Computed values

[r2SCAN+U] O4 Sc1 W1 (Cmmm): stabilisation energy of spiral magnetic order with respect to the lowest-energy collinear order = 0.2 meV per magnetic atom